Simulation summary

- ordered In0.5Ga0.5CrO3 (space group R3, no. 146): r²SCAN+U and HSE06 (remark: signs depend on the cell's orientation) piezoelectric matrix element e11 (stress-charge form) -0.33 C/m2, piezoelectric matrix element e14 (stress-charge form) -0.03 C/m2, piezoelectric matrix element e15 (stress-charge form) 0.28 C/m2, piezoelectric matrix element e22 (stress-charge form) 0.27 C/m2, piezoelectric matrix element e31 (stress-charge form) 0.22 C/m2, piezoelectric matrix element e33 (stress-charge form) -0.78 C/m2
- Cu2CdGeSe2S2 (space group C2, no. 5): r2SCAN (remark: signs depend on the cell's orientation) piezoelectric matrix element e14 (stress-charge form) -0.02 C/m2, piezoelectric matrix element e16 (stress-charge form) 0.11 C/m2, piezoelectric matrix element e21 (stress-charge form) 0.15 C/m2, piezoelectric matrix element e22 (stress-charge form) 0.03 C/m2, piezoelectric matrix element e23 (stress-charge form) -0.14 C/m2, piezoelectric matrix element e25 (stress-charge form) -0.07 C/m2
- Ca6Ni5O15 (space group P2_1, no. 4): r²SCAN+U and HSE06 (remark: signs depend on the cell's orientation) piezoelectric matrix element e14 (stress-charge form) 0.02 C/m2, piezoelectric matrix element e16 (stress-charge form) -0.13 C/m2, piezoelectric matrix element e21 (stress-charge form) -0.01 C/m2, piezoelectric matrix element e22 (stress-charge form) 0.26 C/m2, piezoelectric matrix element e23 (stress-charge form) -0.12 C/m2, piezoelectric matrix element e25 (stress-charge form) -0.09 C/m2
- AgAlSeS (space group Cc): r2SCAN (remark: signs depend on the cell's orientation) piezoelectric matrix element e31 (stress-charge form) -0.08 C/m2, piezoelectric matrix element e32 (stress-charge form) 0.12 C/m2, piezoelectric matrix element e33 (stress-charge form) 0.02 C/m2, piezoelectric matrix element e35 (stress-charge form) 0.05 C/m2